Computed values

Formula; Space group; Method; Remark; Result
ordered MgGeSb1.5As0.5; No. 5; HSE06; -; "unit cell volume 471.7 Å³; number of atoms in the cell 16; volume per atom 29.48 Å³"
V2TiSrO8; No. 164; PET-MAD-S 1.6+D3(BJ) (machine-learned potential); -; unit cell volume (Z = 1) 173.3 Å³
A-type Y2O3; P-3m1; LDA; -; "unit cell volume 64.23 Å³; number of formula units Z 1"
Pt4GeSi; C2/m; PBE; -; "unit cell volume 197.7 Å³; number of atoms in the cell 12"
Sc3ZrC3O; R-3m; r2SCAN; -; unit cell volume (hexagonal axes, Z = 6) 643.2 Å³
Mn2Se3; No. 187; r2SCAN; -; "unit cell volume 114.1 Å³; number of atoms in the cell 5"
SrHOCl; No. 186; PBEsol; -; unit cell volume (8 atoms) 144.0 Å³
SnRa5I5; No. 12; r²SCAN+rVV10; -; "unit cell volume (Z = 2) 1129 Å³; volume per atom 51.31 Å³"
W2HfSiC4; No. 156; vdW-DF3-opt1; -; "unit cell volume 103.9 Å³; number of atoms in the cell 8; volume per atom 12.99 Å³"
NiPdSi2; No. 31; LDA; -; "unit cell volume (8 atoms) 104.3 Å³; volume per atom 13.03 Å³"
CdCuAgGeSe3S; No. 1; PET-OMAD-S+D3(BJ) (machine-learned potential); -; unit cell volume (Z = 1) 179.1 Å³
PdNi5; No. 123; PBEsol; -; "unit cell volume (6 atoms) 66.98 Å³; volume per atom 11.16 Å³"
SnInCu; No. 129; PBEsol; -; "unit cell volume 126.4 Å³; number of formula units Z 2"
Ga2Al2La; No. 164; PBE+D3(BJ); -; "unit cell volume 112.0 Å³; number of atoms in the cell 5"
beryllium arsenide; No. 122; r²SCANh; -; "unit cell volume 294.4 Å³; number of atoms in the cell 20"
MoHfN2; No. 187; PET-OMat-S (machine-learned potential); -; "unit cell volume (4 atoms) 50.49 Å³; volume per atom 12.62 Å³"
V5Sb4; No. 87; PBEsol; -; unit cell volume (18 atoms) 321.7 Å³
Ga2SeS; No. 187; SevenNet-0+D3(BJ) (machine-learned potential); -; "unit cell volume 185.2 Å³; number of formula units Z 2; volume per atom 23.15 Å³"
ZrTaCSn; No. 156; r2SCAN; -; unit cell volume (Z = 4) 268.5 Å³
BaNiS3; P63/mmc; r2SCAN; -; "unit cell volume 218.3 Å³; number of formula units Z 2"
MnFe3; No. 221; PBE; doubtful; "unit cell volume 41.36 Å³; number of formula units Z 1"
PdCuSn; I4/mmm; PET-MAD-S 1.6 (machine-learned potential); -; "unit cell volume 201.2 Å³; number of formula units Z 4"
K3GeSe3; No. 12; r²SCAN+rVV10; -; unit cell volume (28 atoms) 862.4 Å³
Au3Pt; No. 12; HSE06; -; unit cell volume (8 atoms) 135.2 Å³
Ni2ScGe2; I4/mmm; r2SCAN; -; unit cell volume (10 atoms) 148.5 Å³
Ti2CS; P63/mmc; MACE-MPA-0 (machine-learned potential); -; "unit cell volume (Z = 2) 100.6 Å³; volume per atom 12.57 Å³"
PdPtLa2; No. 26; PBEsol; -; "unit cell volume 194.7 Å³; number of atoms in the cell 8"
CrNi8; I4/mmm; r²SCAN+rVV10; -; "unit cell volume 190.8 Å³; number of atoms in the cell 18"
Ir5Zn3Cr; No. 44; r2SCAN; -; "unit cell volume 249.8 Å³; number of atoms in the cell 18"
W4VNb5; No. 123; r²SCAN+rVV10; -; "unit cell volume 165.0 Å³; number of atoms in the cell 10"
Nb4Li3KO12; No. 146; MACE-MPA-0 (machine-learned potential); -; "unit cell volume (hexagonal axes) 722.1 Å³; number of formula units Z 3"
Zn3CdS4; No. 156; PET-OMat-S+D3(BJ) (machine-learned potential); -; "unit cell volume 332.7 Å³; number of formula units Z 2"